| compound | symmetry | functional | calculated band-gap energy [eV] |
|---|---|---|---|
| ordered WTe₀.₅Se₁.₅ | P3m1, no. 156 | HSE06 | 1.29 |
| LiIrIn₂ | Fm3̄m, no. 225 | r²SCAN | 0.00 |